## Fe-Ni-Zn compound FeNi2Zn [Pmmm]
DFT (r2SCAN) results
states at the Fermi level: 0.52 per eV per atom

## Ca-Au-Ga compound Ca2Au3Ga [Pmm2]
DFT (r2SCAN) results
states at Fermi level with spin-orbit coupling: 0.48 per eV per atom

## Ca-Ni-Cu compound CaNiCu4 [P-6m2]
DFT (LDA) results
density of states within about 0.2 eV of the Fermi level: 0.362 states/eV per atom

## cesium thallium cobalt bromide (CsTlCo2Br6) [C2/c]
r2SCAN+U+rVV10 results
mean spins with what they induce (Co): 3 μB